Q: What does r2SCAN+rVV10 give for PbSe6Sn5 in C2/m?
A: The cell volume (24 atoms) is 650.6 Å³.

Q: What does r2SCAN+D3(BJ)-ATM give for L10 PdPt?
A: The cell volume is 29.91 Å³ and the number of atoms in the cell is 2.

Q: What does SCAN+rVV10 give for InS2Sc in R-3m?
A: The cell volume (hexagonal axes) is 269.5 Å³ and the number of atoms in the cell is 12.

Task: estimate the r2SCAN result for IrMoNbRh in Pmmm.
Answer: cell volume 60.56 Å³ and number of formula units Z 1

Q: What does HSE06 give for ordered GeSe0.5S0.5 in Pmc21?
A: The cell volume is 183.7 Å³ and the number of atoms in the cell is 8.

Q: What does LDA give for GaIn3SSe3 in P3m1?
A: The cell volume is 209.0 Å³ and the number of atoms in the cell is 8.

Q: What does PET-OMat-S (machine-learned potential) give for V2MnFeRu4 in I4/mmm?
A: The cell volume (16 atoms) is 214.1 Å³ and the volume per atom is 13.38 Å³.

Task: estimate the MACE-MPA-0 (machine-learned potential) result for BiKO6Sn2 in C2/m.
Answer: cell volume (Z = 2) 372.4 Å³

Task: estimate the r2SCAN result for MgAgSb (magnesium silver antimonide) in P-1.
Answer: cell volume (Z = 8) 568.8 Å³

Task: estimate the HSE06 result for CoCuZnAl in Cmm2 (remark: doubtful).
Answer: cell volume (8 atoms) 103.0 Å³

Q: What does r2SCAN give for ScPd12Sn3 in P4/mmm?
A: The cell volume (16 atoms) is 255.0 Å³.

Q: What does HSE06 give for CdHg3Se4Sn4 in P3m1?
A: The cell volume (12 atoms) is 342.3 Å³.

Task: estimate the PBE result for Pt6ZnSi in P4/mmm.
Answer: cell volume 119.8 Å³ and number of formula units Z 1

Q: What does EAM (force field) give for AlAuNiZr in P-6m2?
A: The cell volume is 142.7 Å³ and the number of atoms in the cell is 8.

Task: estimate the PBE result for corundum-type titanium(III) oxide.
Answer: cell volume (hexagonal axes, 30 atoms) 315.6 Å³ and volume per atom 10.52 Å³

Task: estimate the r2SCAN result for TiTa3B4 in Pmm2.
Answer: cell volume 88.32 Å³, number of formula units Z 1 and volume per atom 11.04 Å³

Task: estimate the PET-MAD-S 1.6 (machine-learned potential) result for N3Ta2V in R32.
Answer: cell volume (hexagonal axes) 182.9 Å³ and number of atoms in the cell 18

Task: estimate the PBEsol result for BaIrO2 in Cmcm.
Answer: cell volume (16 atoms) 268.9 Å³ and volume per atom 16.81 Å³

Q: What does PBEsol give for Na2LiAlF6 in Fm-3m?
A: The cell volume (Z = 4) is 427.5 Å³.

Q: What does PBE give for Au2Ga2U in I4/mmm?
A: The cell volume is 205.4 Å³, the number of atoms in the cell is 10 and the volume per atom is 20.54 Å³.

Task: estimate the PBEsol result for O6SiSnZn2 in R3.
Answer: cell volume (hexagonal axes) 305.6 Å³, number of formula units Z 3 and volume per atom 10.19 Å³

Task: estimate the OFR2 result for Mo2Co5NiAl4 in I4/mmm.
Answer: cell volume 280.4 Å³, number of formula units Z 2 and volume per atom 11.68 Å³

Task: estimate the HSE06 result for Hg2Mg2SeTe3 in P3m1.
Answer: cell volume (8 atoms) 264.6 Å³

Q: What does r2SCAN give for Ba2F3LuO2S4Si2 in P4/mmm?
A: The cell volume is 635.3 Å³ and the number of formula units Z is 2.